Cu2HgGeSeS3 (space group Cm), substitutional Ti on the Cu site; the study of a defect (r2SCAN, along one configuration coordinate); defect emission linewidth (FWHM) at T = 300 K: 0.26 eV; total Huang-Rhys (HR) factor of the defect centre: 7.5
Cu2Ga2Te3S (space group C2), substitutional Mo on the Cu site; the study of a defect (r2SCAN+rVV10, along one configuration coordinate); defect emission linewidth (FWHM) at T = 300 K: 0.22 eV; total Huang-Rhys (HR) factor of the defect centre: 7.5
Ag2HgGeSe2S2 (space group C2), As on S's site; the study of a defect (r2SCAN+rVV10, along one configuration coordinate); defect emission linewidth (FWHM) at T = 300 K: 0.27 eV; total Huang-Rhys (HR) factor of the defect centre: 17.1
Li2TaNbO6 (space group R3), Zr on Ta's site; the study of a defect (r2SCAN, along one configuration coordinate); defect emission linewidth (FWHM) at T = 300 K: 0.73 eV; total Huang-Rhys (HR) factor of the defect centre: 23.7
3C-silicon carbide, substitutional Fe on the Si site; the study of a defect (r2SCAN, along one configuration coordinate); defect emission linewidth (FWHM) at T = 300 K: 0.34 eV; total Huang-Rhys (HR) factor of the defect centre: 2.9